Crystal & Symmetry & Theory & Result \\
\hline
AlGaN$_2$ & R-3m & LAK & unit cell volume (hexagonal axes) 107.0 Å³; number of formula units Z 3; volume per atom 8.915 Å³ \\
Ta$_3$C$_2$N & R-3m & DFT (r2SCAN) & unit cell volume (hexagonal axes, Z = 3) 196.6 Å³; volume per atom 10.92 Å³ \\
Cd$_3$Zn$_2$Al$_2$Te$_8$ & F222 & DFT (r2SCAN) & unit cell volume (60 atoms) 1934 Å³ \\
MgCdO$_2$ & P4/mmm & PET-OMat-S (machine-learned potential) & unit cell volume 48.16 Å³; number of formula units Z 1 \\
Sc6InS3 & P21/m & DFT (r2SCAN) & unit cell volume 413.2 Å³; number of atoms in the cell 20 \\
CaRh$_3$InGe & P-6m2 & PET-OMAD-S (machine-learned potential) & unit cell volume 108.9 Å³; number of atoms in the cell 6 \\
KZnSb & P6$_3$mc & DFT-PBEsol & unit cell volume 206.4 Å³; number of formula units Z 2; volume per atom 34.40 Å³ \\
Rb$_4$GaVF$_{12}$ & P-3m1 & r2SCAN+D3(BJ) & unit cell volume (18 atoms) 288.0 Å³; volume per atom 16.00 Å³ \\